Formula  Space group  Functional  Remark  Result
Co3Ni  Pmma  r2SCAN meta-GGA  -  net magnetic moment 6.1 μB/formula unit
Hf3In2N2  R-3m  r2SCAN meta-GGA  -  magnetic moment 0.00 μB/formula unit
CaPtGe2Te6  R-3m  r2SCAN meta-GGA  -  total magnetic moment 0.00 μB per formula unit
C14 YOs2  P63/mmc  HSE06 hybrid DFT  -  magnetic moment 0.30 μB per formula unit
Li4VCr3O8  C2  r2SCAN meta-GGA  another spin order may be lower  total magnetic moment 1.01 μB per formula unit
Zn2Si2SbAs3  C2  r²SCAN+rVV10  -  total magnetic moment 0.00 μB/formula unit
NaSnSbTe3  C2/m  r²SCAN+rVV10  -  magnetic moment 0.00 μB per formula unit
TaNbO2I4  P1  r²SCAN+rVV10  -  magnetic moment 0.00 μB/formula unit